{"compound": "BiLa2CaO6", "space_group": "R3", "method": "r2SCAN meta-GGA", "mean net atomic charge of Ca from Bader analysis [e]": 1.57, "mean net atomic charge of La from Bader analysis [e]": 2.14, "mean net atomic charge of Bi from Bader analysis [e]": 2.11, "mean net atomic charge of O from Bader analysis [e]": -1.33}
{"compound": "ZnAs2", "space_group": "I4122", "method": "r2SCAN meta-GGA", "mean net atomic charge of Zn from Bader analysis [e]": 0.62, "mean net atomic charge of As from Bader analysis [e]": -0.31}